Simulation summary

In$_2$Sc$_2$GaN$_5$ [C2/m, monoclinic] by DFT-r2SCAN → unit cell volume 231.8 Å³, number of formula units Z 2
Mg3VO4 [P2/c] by r2SCAN+U → cell volume V 152.0 Å³, number of atoms in the cell 16
VNb$_3$S$_8$ [Imm2, orthorhombic] by rVV10 → unit-cell volume 463.2 Å³, number of atoms in the cell 24, volume per atom 19.30 Å³
Sr2CaUO6 [P21/c] by r2SCAN+rVV10 → unit cell volume 301.6 Å³, number of atoms in the cell 20
Pd$_6$Fe$_{16}$VMn [Fmmm, orthorhombic] by DFT-PBEsol (remark: doubtful) → volume of the conventional unit cell (96 atoms) 1190 Å³, volume per atom 12.39 Å³
Mg$_3$Ir$_2$Fe [P4/mmm, tetragonal] by DFT (LDA) (remark: not the ground state) → unit cell volume (Z = 1) 86.01 Å³
VRbCs$_2$OF$_5$ [I4mm, tetragonal] by PET-OMat-S (machine-learned potential) → volume of the conventional unit cell (20 atoms) 410.2 Å³
TaH [Cccm] by DFT (LDA) → unit cell volume 78.61 Å³, number of atoms in the cell 8
AlZn$_2$CuTe$_4$ [I$\bar{4}$, tetragonal] by DFT-r2SCAN → conventional cell volume 447.7 Å³, number of formula units Z 2
Zn$_3$Sc$_2$Hf [P4/mmm, tetragonal] by DFT-PBEsol → cell volume (6 atoms) 106.3 Å³
Na4Ag3Cl8 [C2/m] by DFT-r2SCAN → unit-cell volume (30 atoms) 663.3 Å³, volume per atom 22.11 Å³
CrCu$_2$SiSe$_4$ [Pmn2$_1$, orthorhombic] by DFT-r2SCAN → cell volume V 344.8 Å³, number of formula units Z 2